[r²SCAN+SOC] Na₃PdRh₃S₈ (space group R3̄m, #166): valence-band spin splitting = 0.00 meV, coefficient α of the SOC-induced valence-band spin splitting = 0.00 eV Å, conduction-electron spin splitting = 0.00 meV, SOC-induced spin-splitting parameter α (conduction band) = 0.00 eV Å
[Stillinger-Weber (force field)] Cd₃Zn₂Te₄Se (space group Cm, #8): volume per atom = 30.3 Å3/atom